Calculated properties

According to DFT-r2SCAN, InGa3Al2N6 in Pmm2 has a cell volume V (Z = 1) of 140.3 Å³.